Calculated properties

Formula	Functional	Remark	Result
AgInSe2(110) (I-42d)/CuGaTe2(110) (I-42d) interface	r²SCAN+rVV10	-	work of separation 0.97 J/m²; shortest distance across 2.41 Å; interface dipole 0.24 eV
PtGeSe(010) (Pca21)/Cu2HgSiTe4(001) (I-42m) interface	r²SCAN+rVV10	-	work of separation 0.843 J/m²; shortest distance across 2.37 Å; interface dipole 0.984 eV
Ti-ended 312 MAX-type Ti3AlC2(0001) covered by NiAl(110)	r²SCAN+rVV10	-	work of separation 4.10 J/m²; work of adhesion (at most twice the metal's surface energy) 4.00 J/m²; contact angle 0 degrees; spacing 2.31 Å
Nb(100) (Im-3m)/ScAlN2(010) (Pmc21) [wurtzite (10-10)] interface	r²SCAN+rVV10	this method failed a lab check: work of separation	work of separation 2.59 J/m²
fluorite-type CaF2(111) covered by Cr(110)	r²SCAN+rVV10	this method failed a lab check: a work of adhesion's change between two substrates	work of separation 0.58 J/m²; work of adhesion (at most twice the metal's surface energy) 0.58 J/m²; contact angle 145 degrees
CaF2(110) (Fm-3m)/GaP(110) (F-43m) interface	r²SCAN+rVV10	-	work of separation 0.807 J/m²; shortest distance across 2.03 Å; interface dipole -2.68 eV
F-43m InSb(100) on Pa-3 MgSe2(100)	r²SCAN+rVV10	-	work of separation 0.65 J/m²; shortest distance across 2.80 Å; interface dipole -0.35 eV
W(100) (Im-3m)/WN(10-10) (P-6m2) interface	r²SCAN+rVV10	-	work of separation 4.11 J/m²; shortest distance across 2.03 Å; contact potential -0.649 eV
CsBr(110) (Pm-3m)/ZnTiO3(10-14) (R-3) interface	r²SCAN+rVV10	-	work of separation 0.49 J/m²; shortest distance across 2.58 Å; interface dipole -1.52 eV
HfO2(010) (Pbca)/BN(100) (F-43m) interface	r²SCAN+rVV10	-	work of separation 5.46 J/m²; shortest distance across 1.52 Å; interface dipole -3.29 eV
P63/mmc WSe2(0001) on R-3m YOF(0001)	r²SCAN+rVV10	-	work of separation 0.28 J/m²; shortest distance across 2.98 Å; interface dipole 0.07 eV
ZnV2O6(10-1) (C2/m)/Al5C3N(0001) (P63/mmc) interface	r²SCAN+rVV10	-	work of separation 1.07 J/m²; shortest distance across 1.88 Å; interface dipole 1.04 eV